First-principles data

r2SCAN+U run on FeMoO4Br (P4/nmm) finished: conventional cell volume = 257.2 Å³, number of atoms in the cell = 14
GGA-PBEsol run on HfGeO4 (Cmmm) finished: conventional cell volume (Z = 2) = 131.1 Å³
LDA run on PtV₃ (Pm3̄n, No. 223) finished: conventional cell volume = 104.9 Å³, number of formula units Z = 2
GGA-PBEsol run on Ge2SSe (P4/mmm) finished: conventional cell volume = 81.27 Å³, number of atoms in the cell = 4
r²SCAN run on NbSr₂O₄ (I4/mmm, No. 139) finished: conventional cell volume = 204.4 Å³, number of formula units Z = 2
GGA-PBE run on InFe₅Y₅ (Cmcm, No. 63) finished: conventional cell volume = 906.4 Å³, number of atoms in the cell = 44, volume per atom = 20.60 Å³
r²SCAN run on In₄Zn₃Ba₂Ge (P4̄m2, No. 115) finished: conventional cell volume = 257.6 Å³, number of formula units Z = 1
PET-MAD-S 1.6 (machine-learned potential) run on Pb₂SnS₃ (Immm, No. 71) finished: conventional cell volume = 313.5 Å³, number of formula units Z = 2
r2SCAN+rVV10 run on C₁₅H₁₉NO₂S (P1̄, No. 2) finished: conventional cell volume = 634.6 Å³, number of formula units Z = 2
MACE-MPA-0 (machine-learned potential) run on ZrHf₂Sc₃P₆ (C2/m, No. 12) finished: conventional cell volume (24 atoms) = 434.1 Å³
PET-MAD-S 1.6 (machine-learned potential) run on TaLi₇O₆ (R3, No. 146) finished: conventional cell volume (hexagonal axes, 42 atoms) = 384.3 Å³
GGA-PBE run on BiGaInI (P6₃mc, No. 186) finished: conventional cell volume (Z = 2) = 301.3 Å³
r²SCAN run on Mg5TiPt6 (Immm) finished: conventional cell volume (Z = 2) = 372.2 Å³, volume per atom = 15.51 Å³
HSE06 run on KHSeO3 (P-1) finished: conventional cell volume (12 atoms) = 179.5 Å³
rev-vdW-DF2 run on InTlBa₂Sb₂ (Cm, No. 8) finished: conventional cell volume = 941.1 Å³, number of formula units Z = 4, volume per atom = 39.21 Å³
r²SCAN run on Pd₂₀Ca₃Si₆ (Fm3̄m, No. 225) finished: conventional cell volume = 1827 Å³, number of atoms in the cell = 116, volume per atom = 15.75 Å³